Task: estimate the PET-MAD-S 1.6 (machine-learned potential) result for CdK4P2 [R-3m].
Answer: V/N 36.0 Å^3/atom

Task: estimate the PET-OMat-S (machine-learned potential) result for ZrHfC2 [P-6m2].
Answer: V/N 12.8 Å^3/atom